Calculated properties

| formula | space group | method | magnetic moment [μB per atom] |
|---|---|---|---|
| LiPu3S8Sc3 | R-3m | DFT-r2SCAN | 0.00 |